Calculated properties

According to MACE-MPA-0 (machine-learned potential), BiCaSbB2O7 (space group R3) (remark: without LO-TO splitting) has a maximum zone-center phonon frequency (no LO-TO splitting) of 905 cm⁻¹.
At the DFT (r2SCAN) level, TlPd3O4 (space group Fm-3m) (remark: without LO-TO splitting) shows a maximum zone-center phonon frequency (no LO-TO splitting) of 607 cm⁻¹.
At the DFT (PBEsol) level, SrTiF5 (space group C2/c) (at 4.5 GPa) (remark: without LO-TO splitting) shows a maximum zone-center phonon frequency (no LO-TO splitting) of 587 cm⁻¹.
According to WC, potassium rubidium sodium sulfide (KRbNa2S2) (space group P4mm) (remark: without LO-TO splitting) has a maximum zone-center phonon frequency (no LO-TO splitting) of 228 cm⁻¹.
According to PET-OMat-S (machine-learned potential), ZnPbSeTe (space group P3m1) (keeping the CdZnSeTe lattice) (remark: without LO-TO splitting) has a maximum zone-center phonon frequency (no LO-TO splitting) of 230 cm⁻¹.
According to EAM (force field), TiCo2Pt intermetallic (space group P4/mmm) (biaxially strained by -2.25% in the (001) plane) (remark: doubtful: it relaxed to a cell whose proportions differ from the given one's by over 8%; without LO-TO splitting) has a maximum zone-center phonon frequency (no LO-TO splitting) of 306 cm⁻¹.
At the PET-OMAD-S (machine-learned potential) level, CaMg2SbAs (space group P3m1) (remark: without LO-TO splitting) shows a maximum zone-center phonon frequency (no LO-TO splitting) of 257 cm⁻¹.
At the PET-OMat-S (machine-learned potential) level, zirconium chromium aluminum carbide (Zr3CrAl2C2) (space group P3m1) (remark: without LO-TO splitting) shows a maximum zone-center phonon frequency (no LO-TO splitting) of 591 cm⁻¹.
At the DFT (r2SCAN) level, indium beta-alumina (Al11InO17) (remark: without LO-TO splitting) shows a maximum zone-center phonon frequency (no LO-TO splitting) of 1043 cm⁻¹.
At the rVV10 level, C6H6In2F2O4 (space group P-1) (remark: without LO-TO splitting) shows a maximum zone-center phonon frequency (no LO-TO splitting) of 3322 cm⁻¹.
According to DFT (r2SCAN), Al2Cu2SeS3 (space group C2) (remark: without LO-TO splitting) has a maximum zone-center phonon frequency (no LO-TO splitting) of 437 cm⁻¹.
At the DFT (PBEsol) level, Cu5InGe (space group P4/mmm) (remark: without LO-TO splitting) shows a maximum zone-center phonon frequency (no LO-TO splitting) of 259 cm⁻¹.
According to DFT (PBEsol), cesium osmium fluoride (CsOsF6) (space group R-3m) (remark: without LO-TO splitting) has a maximum zone-center phonon frequency (no LO-TO splitting) of 665 cm⁻¹.
According to DFT (r2SCAN), ordered Ba0.25Ca0.75Pb2 (space group R32) (remark: without LO-TO splitting) has a maximum zone-center phonon frequency (no LO-TO splitting) of 152 cm⁻¹.
At the DFT (r2SCAN) level, Co (space group R-3m) (remark: without LO-TO splitting) shows a maximum zone-center phonon frequency (no LO-TO splitting) of 269 cm⁻¹.
At the DFT (PBEsol) level, ordered InP0.2As0.8 (space group I-4m2) (remark: without LO-TO splitting) shows a maximum zone-center phonon frequency (no LO-TO splitting) of 300 cm⁻¹.
According to DFT (r2SCAN), silver tantalum oxide (AgTaO3) (space group R3c) (remark: without LO-TO splitting) has a maximum zone-center phonon frequency (no LO-TO splitting) of 927 cm⁻¹.
According to DFT (PBEsol), cesium tantalum bromide (CsTaBr6) (space group C2/m) (remark: without LO-TO splitting) has a maximum zone-center phonon frequency (no LO-TO splitting) of 225 cm⁻¹.
At the DFT (PBEsol) level, yttrium bismuth oxide (YBiO4) (space group I41/amd) (remark: without LO-TO splitting) shows a maximum zone-center phonon frequency (no LO-TO splitting) of 688 cm⁻¹.
At the DFT (PBEsol) level, Pu2O2S (space group P-3m1) (+0.8% uniaxial strain along [0001]) (remark: without LO-TO splitting) shows a maximum zone-center phonon frequency (no LO-TO splitting) of 398 cm⁻¹.
At the SevenNet-0 (machine-learned potential) level, barium silver gold arsenide (Ba2AgAuAs2) (space group P-6m2) (remark: without LO-TO splitting) shows a maximum zone-center phonon frequency (no LO-TO splitting) of 136 cm⁻¹.
According to DFT (r2SCAN), MgLi2GeO4 (space group Pmn21) (remark: without LO-TO splitting) has a maximum zone-center phonon frequency (no LO-TO splitting) of 772 cm⁻¹.
According to DFT (r2SCAN), yttrium copper tin selenide (YCuSnSe3) (space group P21/m) (remark: without LO-TO splitting) has a maximum zone-center phonon frequency (no LO-TO splitting) of 204 cm⁻¹.
At the DFT (r2SCAN) level, Zn2Cd2S3Te (space group R3m) (-3% equibiaxial strain in (0001), other strain components zero) (remark: without LO-TO splitting) shows a maximum zone-center phonon frequency (no LO-TO splitting) of 352 cm⁻¹.